Within r2SCAN meta-GGA, glassy Si33.3Ca9.4O20.1N37.3 (remark: a learned potential made the glass) is found to have an εs of 9.548.
glassy Al-Si-Li-Zn-O (cation ratio Al:Si:Li:Zn = 51:21:16:12) was studied in r2SCAN meta-GGA (remark: a learned potential made the glass), where its εs equals 7.378.
glassy germanium-arsenic-tellurium-selenium (35 at.% Ge, 24 at.% As, 28 at.% Te and 13 at.% Se) was studied in r2SCAN meta-GGA (remark: a learned potential made the glass), where its εs equals 20.526.
amorphous Zn40B37Si23 oxide was studied in r2SCAN meta-GGA (remark: a learned potential made the glass), where its εs equals 7.080.
Within r2SCAN meta-GGA, glassy gallium-arsenic-antimony-selenium (14 at.% Ga, 24 at.% As, 14 at.% Sb and 48 at.% Se) (remark: a learned potential made the glass) is found to have an εs of 17.703.
Within r2SCAN meta-GGA, glassy germanium-tellurium-selenium (48 at.% Ge, 5 at.% Te and 47 at.% Se) (remark: a learned potential made the glass) is found to have an εs of 20.4.
Within r2SCAN meta-GGA, amorphous Ta82Nb18 oxide (remark: a learned potential made the glass) is found to have an εs of 20.437.
Within r2SCAN meta-GGA, glassy SiC (2.487 g/cm3) (remark: a learned potential made the glass) is found to have an εs of 11.877.